Calculated properties

r2SCAN gives monoclinic GaSnTi4 (space group #12) an interband ε2 averaged over 800–2500 nm of 31.

r2SCAN gives orthorhombic InTi6Zn5 (space group #71) a C44 of 102 GPa, a C55 of 77.1 GPa and a C66 of 103 GPa.